Calculated properties

crystal  space group  theory  remark  magnetic moment per formula unit [μB]
NdPdGa6  P4/mmm, #123  PBEsol+U+SOC  another spin order may be lower  3.09